Computed values

| crystal | space group | functional | result |
|---|---|---|---|
| Co3Mn3Sn2O16 | Cm | r2SCAN+U | cobalt 3d occupation number per atom 6.9; occupied Co 3d band centre relative to the VBM -3.28 eV; manganese 3d occupation number per atom 4.8; occupied Mn 3d band centre relative to the VBM -3.66 eV; tin 5s occupation number per atom 0.6; occupied Sn 5s band centre relative to the VBM -6.46 eV |
| ordered Zr₀.₅Ti₀.₅Au₂ | P4/mmm, no. 123 | DFT (r2SCAN) | zirconium 4d occupation number per atom 3.2; mean energy of the filled zirconium 4d states measured from the Fermi level -3.04 eV; titanium 3d occupation number per atom 2.9; mean energy of the filled titanium 3d states measured from the Fermi level -2.07 eV; gold 5d occupation number per atom 9.6; mean energy of the filled gold 5d states measured from the Fermi level -5.35 eV |